Computed values

Task: estimate the PBE0 result for Si on Hf's site next to a vacancy of Hf in HfO2 in Pca21 (remark: the host may rearrange around Si_Hf–v_Hf(0); v_Hf(0) can rearrange into a lower defect; the host may rearrange around v_Hf(0); v_Hf can rearrange into a lower defect).
Answer: binding energy (positive if they attract) (Si_Hf(0) + v_Hf(0) → Si_Hf–v_Hf(0)) 1.29 eV